Computed values

Q: What does r2SCAN+rVV10 with HSE06 band edges give for a native selenium interstitial in As<sub>2</sub>Se<sub>2</sub>S in No. 12 (in the growth that favours it most) (remark: further charges may be stable)?
A: The formation energy with Fermi level at valence band top (charge +4) is 0.72 eV and the formation energy with Fermi level at valence band top (charge +3) is 0.75 eV.

Task: estimate the HSE06 with spin–orbit coupling result for hole transport in Nb<sub>2</sub>Ir<sub>2</sub>InSb in No. 122.
Answer: Seebeck coefficient at 300 K (doping 1e+18 per cm³) 456 μV/K, Seebeck coefficient at 300 K (doping 1e+19 per cm³) 262 μV/K, Seebeck coefficient at 300 K (doping 1e+20 per cm³) 99 μV/K and Seebeck coefficient at 300 K (doping 1e+21 per cm³) 54 μV/K

Q: What does r2SCAN+rVV10 give for non-crystalline Ge<sub>0.05</sub>Sb<sub>0.32</sub>Se<sub>0.63</sub> (remark: a learned potential made the glass)?
A: The density is 5.07 g/cm³.

Task: estimate the r2SCAN result for Nb<sub>2</sub>VCo<sub>3</sub> in No. 194.
Answer: interband ε2 (0.5 eV) 97, interband ε2 (0.75 eV) 65, interband ε2 (1 eV) 57, interband ε2 (1.25 eV) 48, interband ε2 (1.5 eV) 41 and interband ε2 (2 eV) 34

Task: estimate the r2SCAN result for Sr<sub>2</sub>SnO<sub>2</sub>SeS in No. 8.
Answer: mean electronic relative permittivity 4.962 and long-wavelength refractive index (mean over directions) 2.228

Task: estimate the r2SCAN+rVV10 result for ZnInGaTe<sub>2</sub>Se<sub>2</sub> in No. 5.
Answer: isochoric specific heat at 298 K 0.252 J/(g K)

Q: What does r2SCAN+rVV10 give for C3H9Cl2CuNO2 in P21/c?
A: The effective density of valence states at 300 K is 3.2e+20 per cm³, the distance to the next valence band of its spin is 0.00 eV and the distance to the valence top of the other spin is 0.19 eV.

Q: What does r2SCAN give for MoNi<sub>6</sub>Cu in No. 123?
A: The formation energy is 0.0 eV per atom.